Calculated properties

Within LDA, Bi2Sc2Te3 [R-3m, rhombohedral] is found to have a cell volume (hexagonal axes, Z = 3) of 611.7 Å³.

O2Ti5 [C2/c, monoclinic] was studied in PBEsol, where its cell volume equals 354.0 Å³, its number of formula units Z equals 4 and its volume per atom equals 12.64 Å³.

BiSbTl [P-6m2, hexagonal] was studied in r²SCAN, where its cell volume equals 91.68 Å³, its number of atoms in the cell equals 3 and its volume per atom equals 30.56 Å³.

Bi2ClLaO4 [P4/mmm, tetragonal] was studied in PBE, where its cell volume (8 atoms) equals 147.4 Å³.

BrH2O2Sc [P-1, triclinic] was studied in r2SCAN+rVV10, where its cell volume (Z = 2) equals 148.1 Å³.

ZrAuAl [Pnma] was studied in r²SCAN, where its cell volume equals 221.6 Å³ and its number of formula units Z equals 4.

Within r²SCAN, Mg3ZnO4 [P-43m] is found to have a cell volume of 94.64 Å³ and a number of atoms in the cell of 8.

Cu2ZrO5 [Fdd2] was studied in r²SCAN, where its cell volume (128 atoms) equals 1430 Å³.